DFT results

| compound | space group | case | theory | remark | result |
|---|---|---|---|---|---|
| MoWS$_{2}$Te$_{2}$ | R3m | Bi substituting for S (Bi$_\text{S}$) (next to 3 Mo), 1/8 substitution | mBEEF | doubtful: the moment doesn't fit the electron count, so bands are partly filled on this k-mesh | total magnetic moment per cell 0.778 Bohr magnetons; largest atomic spin magnetic moment 0.146 Bohr magnetons |
| CrMo$_{2}$W | F$\bar{4}$3m | Sb substituting for Cr (Sb$_\text{Cr}$), 1/8 substitution | SCAN+rVV10 | doubtful | total magnetic moment per cell 1 Bohr magnetons; largest atomic spin magnetic moment 0.631 Bohr magnetons |
| CdHg3Se4 | I-42m | As substituting for Se, 1 in 16 | r2SCAN+rVV10 | doubtful: the moment doesn't fit the electron count, so bands are partly filled on this k-mesh | total magnetic moment per cell 0.500 Bohr magnetons; largest atomic spin magnetic moment 0.117 Bohr magnetons |
| MnYGeO$_{5}$ | P$\bar{1}$ | In substituting for Ge (In$_\text{Ge}$), 1/4 substitution | r2SCAN+rVV10 | - | total magnetic moment per cell 1 Bohr magnetons; largest atomic spin magnetic moment 3.369 Bohr magnetons |
| Mo$_{2}$SSe$_{3}$ | Pmm2 | Fe substituting for Mo (Fe$_\text{Mo}$) (site 3 of 4), 1/8 substitution | LAK | - | total magnetic moment per cell 2.055 Bohr magnetons; largest atomic spin magnetic moment 2.823 Bohr magnetons |
| KRbS | Pnma | As substituting for S (As$_\text{S}$), 1/8 substitution | PBEsol | - | total magnetic moment per cell 1 Bohr magnetons; largest atomic spin magnetic moment 0.628 Bohr magnetons |
| AlCsTe$_{3}$ | P2$_{1}$/c | Ba substituting for Cs (Ba$_\text{Cs}$), 1/8 substitution | r2SCAN | - | total magnetic moment per cell 1 Bohr magnetons; largest atomic spin magnetic moment 0.276 Bohr magnetons |
| rhombohedral GeTe | - | Cr substituting for Ge (Cr$_\text{Ge}$), doped with 3.7% chromium | Hartree-Fock | - | total magnetic moment per cell 4 Bohr magnetons; largest atomic spin magnetic moment 3.807 Bohr magnetons |
| Ga$_{3}$In$_{3}$As$_{2}$Sb$_{4}$ | P3m1 | neutral missing In atom (v$_\text{In}$) (site 1 of 3), simulation box of 36 atoms | LDA | doubtful | total magnetic moment per cell 0.000 Bohr magnetons; largest atomic spin magnetic moment 0.000 Bohr magnetons |
| Ni$_{2}$P$_{2}$O$_{7}$ | C2/m | neutral missing O atom (v$_\text{O}$) (site 2 of 3), simulation box of 33 atoms | N12 | not the ground state | total magnetic moment per cell 12 Bohr magnetons; largest atomic spin magnetic moment 1.590 Bohr magnetons |
| hexagonal LaBr$_{3}$ | P6$_{3}$/m | O substituting for Br (O$_\text{Br}$), doped with 16.7% oxygen | PBEsol+SOC | - | total magnetic moment per cell 0.987 Bohr magnetons; largest atomic spin magnetic moment 0.343 Bohr magnetons; maximum magnitude of the site-projected orbital moment 0.036 Bohr magnetons |
| Hf$_{2}$PbSrO$_{6}$ | Amm2 | Nb substituting for Hf (Nb$_\text{Hf}$), 1/6 substitution | r2SCAN | - | total magnetic moment per cell 1 Bohr magnetons; largest atomic spin magnetic moment 0.461 Bohr magnetons |